| Compound | Space group | Case | Theory | Remark | Magnetic moment [μB per atom] |
|---|---|---|---|---|---|
| MoF5 | C2/m | - | revPBE | it relaxed far from the starting structure | 0.00 |
| CeVOTe2 | C2/m | - | DFT (r2SCAN) | - | 0.63 |
| Mg2Fe3Ge4 | Fmmm | - | DFT (r2SCAN) | - | 0.00 |
| Co4PtNi | P-6m2 | - | DFT (LDA) | - | 1.31 |
| Ni5Pt | Cm | - | DFT (r2SCAN) | - | 0.68 |
| Cs3LaNp2Se6 | C2/m | - | r2SCAN+rVV10 | - | 0.67 |
| Sr2CoWO6 | P21/c | - | r2SCAN+U | - | 0.00 |
| Mn2NiPt6 | Fmmm | - | DFT (r2SCAN) | - | 0.00 |
| Mn4HgO5 | I4/m | spin-polarized, FM | AM05 | - | 1.92 |
| MnAu5 | Cmmm | - | DFT (r2SCAN) | - | 0.00 |
| Y3Mg2Zn | P4/mmm | - | DFT (r2SCAN) | - | 0.05 |
| triniobium octachloride | P-3m1 | - | r2SCAN+rVV10 | - | 0.00 |
| Ba2WCuO6 | I4/mmm | (001) biaxial strain, ε = +1% | BEEF-vdW | - | 0.10 |
| Pt4ZnSi3 | R3 | - | DFT (PBEsol) | - | 0.00 |
| Li2TaIr4Al | P4/mmm | - | DFT (PBEsol) | - | 0.00 |
| cobalt(II) sulfate | F-43m | - | r2SCAN+U | - | 0.00 |
| Ti4Co3Cu | Pmmm | +4.5% [100]/[010] shear strain | WC | doubtful: the result may owe much to the strain of another method's geometry | 0.19 |
| Y12O12(CN2)4TeSe | P2/m | - | r2SCANh | - | 0.00 |
| BaCo6S8 | R-3 | - | DFT (r2SCAN) | - | 0.00 |
| Ti5MoZn4 | P4/mmm | - | DFT (r2SCAN) | - | 0.00 |
| Rh2VAl | Fm-3m | - | r2SCAN+SOC | - | 0.48 |
| Sr3EuIrO6 | R-3c | - | DFT (r2SCAN) | - | 0.00 |
| Ru2FeAl | Fm-3m | - | DFT (PBEsol) | not the ground state | 0.75 |
| NiRh6Pt | P4/mmm | - | DFT (r2SCAN) | - | 0.52 |
| ordered W0.5Mo0.5Te2 | P-6m2 | - | DFT (r2SCAN) | - | 0.00 |
| SrAgF4 | I4_1/a | - | DFT (r2SCAN) | - | 0.00 |
| rhenium hexafluoride | Pnma | - | r2SCAN+rVV10 | - | 0.14 |
| C4H12Br4CuN2 | C2/c | pressure: 9 GPa | r2SCAN+D3(BJ) | - | 0.04 |
| rutile vanadium dioxide | - | uniaxial strain ε = -0.75% along [110] | DFT (PBEsol) | - | 0.33 |
| Y2Zr3Ga4 | P2_1/c | - | DFT (r2SCAN) | - | 0.25 |
| La2V2N3 | C2/m | - | DFT (r2SCAN) | - | 0.00 |
| lithium cerium tetraphosphate | C2/c | - | r2SCAN+U | - | 0.06 |